{"formula": "trigonal ordered Ba0.5Sr0.5AgAs", "sg": "P-3m1", "xc": "r2SCAN+rVV10", "effective mass of conduction electrons within the a–b plane [m_e]": 0.054, "me* along c [m_e]": 0.46}
{"formula": "PbZr(PO4)2", "sg": "C2/m", "xc": "DFT (r2SCAN)", "electron effective mass along b [m_e]": 1.2, "effective mass of electrons at an angle of 2° to the crystallographic c axis [m_e]": 2.6, "conduction-band effective mass 2° off the bc-plane normal [m_e]": 24}
{"formula": "triclinic Pb2HgO2(SO4)", "sg": "P-1", "xc": "r2SCAN+rVV10", "electron effective mass at 18° from [01−1] [m_e]": 0.61, "electron effective mass at 12° from [1−1−1] [m_e]": 0.65, "electron effective mass at 17° from [110] [m_e]": 1.2}
{"formula": "orthorhombic CuAsSe2", "sg": "Pnma", "xc": "r2SCAN+rVV10", "electron effective mass along b [m_e]": 0.14, "me* along c [m_e]": 1.2, "effective mass of electrons along the crystallographic a axis [m_e]": 3.7}
{"formula": "triclinic Mn3Cr2V(PO4)6", "sg": "P1", "xc": "r2SCAN+U", "electron effective mass along [11−1] [m_e]": 0.91, "electron effective mass at 10° from [1−1−1] [m_e]": 3.3, "electron effective mass at 9° from [1−11] [m_e]": 4.4}
{"formula": "trigonal YPdTeO6", "sg": "P-31c", "xc": "DFT (r2SCAN)", "effective mass of conduction electrons within the a–b plane [m_e]": 5.7}
{"formula": "monoclinic C14S4F8", "sg": "P2_1/c", "xc": "r2SCAN+rVV10", "electron effective mass along b [m_e]": 1.4, "conduction-band effective mass 21° off the bc-plane normal [m_e]": 13}
{"formula": "monoclinic Rb3Dy2ErS6", "sg": "C2/m", "xc": "r2SCAN+rVV10", "effective mass of electrons along the crystallographic a axis [m_e]": 0.48, "electron effective mass along b [m_e]": 0.48, "conduction-band effective mass normal to the (001) plane [m_e]": 0.66}